First-principles data

When Li4FeO4 (No. 2) is calculated with r²SCAN+U, the energy above the convex hull is 64 meV/atom and the ρ_calc is 2.79 g/cm^3.
We ran r²SCAN+rVV10 on Al2SnOCl6 (No. 14) and found that its energy above the convex hull is 12 meV/atom, its cohesive energy is 4.07 eV per atom, its ρ_calc is 2.58 g/cm^3 and its DFT+SOC formation energy is -1.902 eV per atom.
When CuMn2O5 (No. 15) is calculated with r²SCAN+U, the energy above the convex hull is 82 meV/atom and the ρ_calc is 5.44 g/cm^3.
We ran r²SCAN+rVV10 on VSeI (No. 119) and found that its energy above the convex hull is 16 meV/atom, its cohesive energy is 3.89 eV per atom, its ρ_calc is 5.47 g/cm^3 and its DFT+SOC formation energy is -0.854 eV per atom.